DFT results

| Crystal | Symmetry | Functional | D(E) averaged from about 0.4 eV below to about 0.4 eV above E$_F$ [states/eV per atom] |
|---|---|---|---|
| Ag$_{15}$Pt | P-6m2 | HSE06 | 0.255 |